Computed values

We ran SG4 on Sn₄O₂F₂IBr in Cmm2, no. 35 (remark: doubtful: it includes the strain energy of another functional's geometry) and found that its energy of mixing from Sn2OFBr and Sn2OFI in the Cmme structure is 17.45 meV/atom.